Calculated properties

Ir3Co in I4/mmm, ε_[001] = +2%, uniaxial by DFT-r2SCAN (remark: doubtful) => orbital magnetic moment of the most magnetic element 0.042 μ_B, strain energy Es 8.595 meV atom⁻¹, stress along the uniaxial loading direction (positive for tension) 6.102 GPa